Computed values

Y₅Ga₂Bi (space group I4/mcm, tetragonal) / r2SCAN meta-GGA / average Bader volume of Y: 19.9 Å3 / average Bader volume of Ga: 34.4 Å3 / average Bader volume of Bi: 45.7 Å3
Pd₆AlGe (space group P4/mmm, tetragonal) / r2SCAN meta-GGA / real part of the relative permittivity at 633 nm: 3.0 / imaginary part of the dielectric constant at a wavelength of 633 nm: 36
K₃PdIn₃O₈ (space group R3̄m, rhombohedral) / r²SCAN+SOC / spin-orbit-induced spin splitting in the valence band: 0.00 meV / k-linear spin-splitting coefficient of the valence band: 0.00 eV Å / magnitude of the conduction-band spin splitting: 0.00 meV / spin-splitting parameter α of the conduction band: 0.00 eV Å
BeCdGeO₄ (space group I4̄, tetragonal), Bi dopant on a Ge site, sublattice concentration 1/5 / r2SCAN meta-GGA / length of lattice vector a: 4.884 angstrom / c-axis lattice parameter: 7.355 angstrom / mean dopant–neighbour distance over the 4 closest atoms: 2.102 angstrom / relative change in volume per atom: 3.765 %
Ag₂SiS₃ (space group P2₁/c, monoclinic), Ag vacancy (V_{Ag}) diffusion, ion charge: 1, path: the easiest / HSE06 on a learned potential's paths / migration energy barrier: 0.17 eV
MnPd4Zn3 (space group Pmmm) / r2SCAN meta-GGA / bulk modulus B0: 155 GPa
P-3m1 SrMg2N2(0001) on Imma Zn2SnO4(101) [spinel (111)] / r²SCAN+rVV10 with HSE06 band edges / band offset VBM(SrMg₂N₂) − VBM(Zn₂SnO₄): 2.61 eV / band offset CBM(SrMg₂N₂) − CBM(Zn₂SnO₄): 2.74 eV
BaLa2CuO5 (space group I4/mcm) / HSE06 hybrid DFT / theoretical minimum direct energy gap: 2.62 eV
MnN4H8Cl2 (space group C2/m) / r²SCAN+rVV10 / Mn 3d orbital occupancy per atom: 5.2 / normalized first moment of the occupied Mn 3d projected density of states about the VBM: -2.28 eV / N 2p orbital occupancy per atom: 3.9 / normalized first moment of the occupied N 2p projected density of states about the VBM: -6.85 eV / H 1s orbital occupancy per atom: 0.4 / normalized first moment of the occupied H 1s projected density of states about the VBM: -8.07 eV
AgMg₂AlSe₄ (space group I4̄2m, tetragonal), Sr dopant on an Ag site / HSE06 hybrid DFT / trap level Et − Ev (1+/0): 2.86 eV / donor ionization energy (1+/0): 0.05 eV
a-SiO₂/a-HfO₂ heterostructure with a ternary oxide interlayer of 75 cation% Pm and 25 cation% Nb / r2SCAN meta-GGA (remark: a learned potential made the glass) / threshold voltage shift: -0.338 V / added thickness: 2.78 angstrom / excess energy per cation over the crystalline oxide: -0.349 eV
K₂SnSe₃(001) surface (space group P1̄, triclinic), Se termination above K / r²SCAN+rVV10 / surface energy per unit area: 0.28 J m-2
ZnScCrS₄ (space group Imma, orthorhombic), temperature: 600 K / r2SCAN meta-GGA / force from third-order IFCs as % of that from second-order IFCs at classical thermal displacements: 25 / 4ph percentage of the scattering rate of heat-carrying modes: 11 / percentage of κ_lat carried by phonon coherences: 6
Cd₂ZnTe₃ (space group Cc, monoclinic) / r²SCAN+rVV10 / Cd 4d orbital occupancy per atom: 10 / normalized first moment of the occupied Cd 4d projected density of states about the VBM: -8.37 eV / Zn 3d orbital occupancy per atom: 10 / normalized first moment of the occupied Zn 3d projected density of states about the VBM: -6.77 eV / Te 5s orbital occupancy per atom: 1.9 / normalized first moment of the occupied Te 5s projected density of states about the VBM: -10.92 eV
Nb₂V₃B₆ (space group Cmmm, orthorhombic) / r2SCAN meta-GGA / product of resistivity and electron mean free path along the least favourable axis: 16.9 ×10⁻¹⁶ Ω m²
Ca₂(Se₂O₅)(SeO₃) (space group P1̄, triclinic), Li dopant on a Ca site, most favourable growth environment for this defect, position 2i, (x, y, z) = (0.21, 0.34, 0.04) / r²SCAN with HSE06 band edges / defect formation energy E^f for a mid-gap Fermi level: 0.39 eV
K2TlRhCl6 (space group R-3) / HSE06 hybrid DFT / theoretical band gap: 2.94 eV
C₂₂H₂₆CdN₈O₆ (space group P1̄, triclinic) / r²SCAN+rVV10 / hole mass mh at 2° off the b-axis: 4.0 m₀
ScBN₂ (space group R3m, rhombohedral) / TM / harmonic mean of the directional hole effective masses: 0.671 m₀
Ca₇Tl₂PbN₂ (space group Cmmm, orthorhombic) / r2SCAN meta-GGA / formation energy: -0.84 eV per atom
zinc-blende BN, Mg–Be complex (Mg_{B}–Be_{B}) / HSE06 hybrid DFT / total spin moment for q = 0: 2 μB / total spin moment for q = -1: 1 μB / total spin moment for q = -2: 0 μB
HgZn₂Se₃ (space group Cc, monoclinic) / r²SCAN+rVV10 / E_hull: 15 meV/atom / cohesion energy: 2.66 eV per atom / theoretical density: 6.45 g/cm3 / formation energy per atom including spin-orbit coupling: -0.626 eV per atom
FeNi14Rh (space group Amm2) / r2SCAN meta-GGA / density of states at the Fermi energy: 1.02 per eV per atom
MoCr₂MnAl₂(100) surface (space group P4mm, tetragonal), half a plane of CrMnAl termination above MoCrAl / r2SCAN meta-GGA / E_vac − EF: 4.06 eV
NiTeO₄ (space group Imma, orthorhombic) / r²SCAN+U / phonon free energy Fph(50 K): 72 meV/atom / phonon free energy Fph(100 K): 71 meV/atom / phonon free energy Fph(200 K): 63 meV/atom / phonon free energy Fph(298 K): 49 meV/atom / phonon free energy Fph(600 K): -29 meV/atom / phonon free energy Fph(1000 K): -188 meV/atom
Ba₂Ag₂AsP (space group P6̄m2, hexagonal), temperature: 600 K / r²SCAN+rVV10 / grain-interior phonon thermal conductivity parallel to a at 100 nm grain size: 1.3 W/m-K / lattice thermal conductivity κL of an individual 100 nm crystallite along the b axis: 1.3 W/m-K / c-axis κph within one 100 nm crystallite: 1.1 W/m-K
EuCo₂Si₂ (space group I4/mmm, tetragonal) / r2SCAN meta-GGA / unsigned quadrupole coupling constant (QCC) of Co: 34.7 MHz / highest nuclear quadrupole resonance frequency of cobalt: 7.44 MHz / electric field gradient (EFG) Vzz at silicon nuclei: 2.94 ×10²¹ V/m² / EFG asymmetry parameter η at the Si site: 0.00
YScAu (space group P6̄2m, hexagonal) / r2SCAN meta-GGA / imaginary dielectric function ε2 (interband only) at 0.5 eV: 46 / imaginary dielectric function ε2 (interband only) at 0.75 eV: 41 / imaginary dielectric function ε2 (interband only) at 1 eV: 37 / imaginary dielectric function ε2 (interband only) at 1.25 eV: 33 / imaginary dielectric function ε2 (interband only) at 1.5 eV: 22 / imaginary dielectric function ε2 (interband only) at 2 eV: 13
Gd2SiO4Te (space group Pbcm) / r2SCAN meta-GGA / energy offset of the next same-spin conduction band: 0.00 eV / hole mass: 0.98 m₀ / effective hole mass for density of states calculations: 4.0 m₀ / NV (300 K): 2e+20 cm⁻³ / energy separation to the next valence band of the same spin: 0.00 eV
Ge, In–C complex (In_{Ge}–C_{Ge}) / r2SCAN meta-GGA / Eb for C_{Ge} (q = 0) + In_{Ge} (q = -1) ⇌ (C_{Ge}–In_{Ge}) (q = -1) (energy cost of separating the pair): 0.61 eV
TmRh₃C (space group Pm3̄m, cubic), valence-band holes / r²SCAN+SOC (remark: The undoped crystal's own electrons and holes change the coefficient by 10 μV/K or more up to 10²⁰ per cm³ at 300 K, up to 10²¹ at 600 K and up to 10²¹ at 900 K, and the second set's often at heavier doping and lower temperature too. Those values, of which some even have their sign reversed, hang on the overlap, and on giving electrons and holes the same relaxation time. r2SCAN can close a real gap. In the DFT code and without spin-orbit coupling, HSE06 gives these bands no gap) / Seebeck coefficient (1e+18 cm⁻³ doping, 900 K): 2 μV K⁻¹ / Seebeck coefficient (1e+19 cm⁻³ doping, 900 K): 2 μV K⁻¹ / Seebeck coefficient (1e+20 cm⁻³ doping, 900 K): 6 μV K⁻¹ / Seebeck coefficient (1e+21 cm⁻³ doping, 900 K): 49 μV K⁻¹
GaOF (space group P41212) / r2SCAN meta-GGA / electronic dielectric constant: 2.92 / ε_ion: 4.75 / refractive index: 1.71 / linear birefringence: 0.066 / sub-gap reflectivity R: 0.068 / electronic polarizability: 3.11 Å³ per formula unit